First-principles data

formula; symmetry; method; ΔE_f [eV/atom]
BAl2PSb2; Imm2; DFT-PBEsol; 0.09
RhNiScSi3; I4/mmm; DFT-r2SCAN; -0.79